Simulation summary

LDA predicts that ScAlO3 in P21/m has a conventional cell volume of 115.1 Å³, a number of formula units Z of 2 and a volume per atom of 11.51 Å³.
r2SCAN gives tin selenide (SnSe3) in P4/mmm a conventional cell volume of 98.22 Å³ and a number of atoms in the cell of 4.